{"formula": "HfZr5C6", "sg": "C2/m, #12", "xc": "DFT-PBEsol", "volume of the conventional unit cell (Z = 2) [Å³]": 302.8}
{"formula": "MgHg4STe4", "sg": "I-4m2, #119", "xc": "PET-OMAD-S (machine-learned potential)", "volume of the conventional unit cell [Å³]": 647.2, "number of atoms in the cell": 20}
{"formula": "Ti18Al5Ge7N9", "sg": "Cm, #8", "xc": "DFT (r2SCAN)", "volume of the conventional unit cell [Å³]": 1035, "number of atoms in the cell": 78}
{"formula": "In3Ga2Sb5", "sg": "P4/mmm, #123", "xc": "DFT-PBEsol", "volume of the conventional unit cell (10 atoms) [Å³]": 246.8}